Simulation summary

| Formula | Symmetry | Theory | DOS at EF [per eV per atom] |
|---|---|---|---|
| Y₂Ir₃PtSi₄ (yttrium iridium platinum silicide) | #115 | r2SCAN | 0.34 |
| Ti₄VCo₅ intermetallic | #123 | r2SCAN | 0.51 |
| CoNb₂S₄ (cobalt niobium sulfide) | #58 | r2SCAN | 0.19 |
| Sc₆Ni₅Ga intermetallic | #65 | r2SCAN | 0.70 |
| K₂LiZnF₆ (potassium lithium zinc fluoride) | #225 | r2SCAN | 0.43 |
| Mg₂Ru₃Ga₅ intermetallic | #15 | r2SCAN | 0.37 |
| MnRuAs (manganese ruthenium arsenide) | #62 | r2SCAN | 0.12 |
| MgCoRhSi (magnesium cobalt rhodium silicide) | #216 | r2SCAN | 0.26 |
| Sc4C2BiSb | P-6m2 | r2SCAN | 0.27 |
| Ti₅CuGa₃ intermetallic | #193 | r2SCAN | 0.73 |
| LaNiZn₁₁ intermetallic | #12 | r2SCAN | 0.35 |
| FeNi₂ intermetallic | #62 | r2SCAN | 0.55 |
| Sc₆Ag₅Bi intermetallic | #71 | r2SCAN | 0.77 |
| La₄Co₂Pd intermetallic | #122 | r2SCAN | 0.30 |
| EuNi₅In intermetallic | #166 | r2SCAN | 1.04 |
| CaRh₃ZnGa intermetallic | #187 | r2SCAN | 0.47 |
| VFe₄Ge (vanadium iron germanide) | #12 | r2SCAN | 0.62 |
| Mo2Cr3B4 | P21/c | r2SCAN | 0.58 |
| ScMgAu₂ intermetallic | #225 | r2SCAN | 0.47 |
| Y₂CoRhGa₄ intermetallic | #38 | r2SCAN | 0.64 |
| CsYb₃Se₄ (cesium ytterbium selenide) | #194 | r2SCAN+rVV10 | 1.56 |
| AlCrSnO₆ (aluminum chromium tin oxide) | #102 | r2SCAN+U | 0.061 |
| Co₅Ru intermetallic | #38 | r2SCAN | 0.80 |
| Zr₅CoBi₃ intermetallic | #193 | r2SCAN | 0.64 |